First-principles data

Q: What does DFT-r2SCAN give for Y3Pt2AuZn3 (P-62m)?
A: The ε2^inter(3 eV) is 11 and the ε2^inter(5 eV) is 6.9.

Task: estimate the DFT-r2SCAN result for In2Rh2Ca (P4/mbm).
Answer: ε2^inter(3 eV) 12 and ε2^inter(5 eV) 9.4

Task: estimate the DFT-r2SCAN result for InCoSc2 (P4/mmm).
Answer: ε2^inter(3 eV) 19 and ε2^inter(5 eV) 8.8

Q: What does DFT-r2SCAN give for BiZnAg2 (P4/mmm)?
A: The ε2^inter(0.5 eV) is 35, the ε2^inter(0.75 eV) is 44, the ε2^inter(1 eV) is 51, the ε2^inter(1.25 eV) is 65, the ε2^inter(1.5 eV) is 42 and the ε2^inter(2 eV) is 23.

Q: What does DFT-r2SCAN give for Sr4InSn3 (Pmm2)?
A: The ε2^inter(0.5 eV) is 6.0, the ε2^inter(0.75 eV) is 6.5, the ε2^inter(1 eV) is 8.5, the ε2^inter(1.25 eV) is 8.4, the ε2^inter(1.5 eV) is 11 and the ε2^inter(2 eV) is 14.

Task: estimate the DFT-r2SCAN result for Al2Ag6Sr (P4/mmm).
Answer: ε2^inter(3 eV) 3.8 and ε2^inter(5 eV) 3.9

Task: estimate the DFT-r2SCAN result for Al3Co2Mn (P4/mmm).
Answer: ε2^inter(0.5 eV) 41, ε2^inter(0.75 eV) 34, ε2^inter(1 eV) 27, ε2^inter(1.25 eV) 25, ε2^inter(1.5 eV) 22 and ε2^inter(2 eV) 16

Task: estimate the DFT-r2SCAN result for Al4ZnZr5 (P4/mmm).
Answer: ε2^inter(0.5 eV) 50, ε2^inter(0.75 eV) 33, ε2^inter(1 eV) 27, ε2^inter(1.25 eV) 21, ε2^inter(1.5 eV) 17 and ε2^inter(2 eV) 16

Q: What does DFT-r2SCAN give for Ta3B4 (Immm)?
A: The ε2^inter(3 eV) is 15 and the ε2^inter(5 eV) is 11.

Q: What does DFT-r2SCAN give for Bi2TiZr6 (P-62m)?
A: The ε2^inter(3 eV) is 15 and the ε2^inter(5 eV) is 10.

Task: estimate the DFT-r2SCAN result for Sn2Au3Pd4 (C2/m).
Answer: ε2^inter(3 eV) 9.9 and ε2^inter(5 eV) 7.1

Task: estimate the DFT-r2SCAN result for In3PtSr (I4mm).
Answer: ε2^inter(3 eV) 10 and ε2^inter(5 eV) 4.8

Task: estimate the DFT-r2SCAN result for IrEu2LiO6 (P21/c).
Answer: ε2^inter(1 eV) 6.3, ε2^inter(1.25 eV) 4.3 and ε2^inter(2 eV) 1.8

Task: estimate the DFT-r2SCAN result for vanadium-gallium (V3Ga) (Cmcm).
Answer: ε2^inter(3 eV) 26 and ε2^inter(5 eV) 8.6

Task: estimate the DFT-r2SCAN result for Ga7Zn5Ca (Imm2).
Answer: ε2^inter(3 eV) 11 and ε2^inter(5 eV) 2.4

Task: estimate the DFT-r2SCAN result for Al2NiSi (P-3m1).
Answer: ε2^inter(3 eV) 14 and ε2^inter(5 eV) 9.0

Task: estimate the DFT-r2SCAN result for Mo5V (Cmmm).
Answer: ε2^inter(0.5 eV) 27, ε2^inter(0.75 eV) 21, ε2^inter(1 eV) 31, ε2^inter(1.25 eV) 35, ε2^inter(1.5 eV) 35 and ε2^inter(2 eV) 28

Q: What does DFT-r2SCAN give for AgIr2B2 (I4/mmm)?
A: The ε2^inter(0.5 eV) is 20, the ε2^inter(0.75 eV) is 10, the ε2^inter(1 eV) is 18, the ε2^inter(1.25 eV) is 22, the ε2^inter(1.5 eV) is 23 and the ε2^inter(2 eV) is 28.

Q: What does DFT-r2SCAN give for Mg2Na2F7 (Fd-3m)?
A: The ε2^inter(3 eV) is 0.00 and the ε2^inter(5 eV) is 0.00.

Task: estimate the DFT-r2SCAN result for Sn2InSr2 (C2/m).
Answer: ε2^inter(0.5 eV) 36, ε2^inter(0.75 eV) 21, ε2^inter(1 eV) 22, ε2^inter(1.25 eV) 18, ε2^inter(1.5 eV) 20 and ε2^inter(2 eV) 19

Q: What does DFT-r2SCAN give for Au6SrSi2 (P4/mmm)?
A: The ε2^inter(3 eV) is 13 and the ε2^inter(5 eV) is 5.0.

Task: estimate the DFT-r2SCAN result for AgPtLaCa (Amm2).
Answer: ε2^inter(0.5 eV) 72, ε2^inter(0.75 eV) 38, ε2^inter(1 eV) 27, ε2^inter(1.25 eV) 20, ε2^inter(1.5 eV) 15 and ε2^inter(2 eV) 11

Task: estimate the DFT-r2SCAN result for MnRh2Al3 (P4/mmm).
Answer: ε2^inter(3 eV) 10 and ε2^inter(5 eV) 6.1

Task: estimate the DFT-r2SCAN result for InPdCoZr (F-43m).
Answer: ε2^inter(0.5 eV) 11, ε2^inter(0.75 eV) 30, ε2^inter(1 eV) 34, ε2^inter(1.25 eV) 25, ε2^inter(1.5 eV) 19 and ε2^inter(2 eV) 16

Task: estimate the DFT-r2SCAN result for Ta6NiRh5 (Immm).
Answer: ε2^inter(3 eV) 17 and ε2^inter(5 eV) 13

Task: estimate the DFT-r2SCAN result for Al3IrMg3Ge2 (P-62m).
Answer: ε2^inter(3 eV) 20 and ε2^inter(5 eV) 9.0

Task: estimate the DFT-r2SCAN result for Sn2Ni9W (P4/mmm).
Answer: ε2^inter(0.5 eV) 43, ε2^inter(0.75 eV) 60, ε2^inter(1 eV) 63, ε2^inter(1.25 eV) 57, ε2^inter(1.5 eV) 44 and ε2^inter(2 eV) 23

Q: What does DFT-r2SCAN give for LaPtAgAl2 (P4/nmm)?
A: The ε2^inter(3 eV) is 6.2 and the ε2^inter(5 eV) is 8.3.

Q: What does DFT-r2SCAN give for SnGa2La (P4/mmm)?
A: The ε2^inter(3 eV) is 10 and the ε2^inter(5 eV) is 7.0.

Q: What does DFT-r2SCAN give for Al4AuPdCa2 (Amm2)?
A: The ε2^inter(0.5 eV) is 60, the ε2^inter(0.75 eV) is 35, the ε2^inter(1 eV) is 27, the ε2^inter(1.25 eV) is 16, the ε2^inter(1.5 eV) is 13 and the ε2^inter(2 eV) is 15.

Task: estimate the DFT-r2SCAN result for PdMgY2 (P4/mmm).
Answer: ε2^inter(3 eV) 6.3 and ε2^inter(5 eV) 8.2

Q: What does DFT-r2SCAN give for Ir3W2Nb (P4/mmm)?
A: The ε2^inter(3 eV) is 24 and the ε2^inter(5 eV) is 15.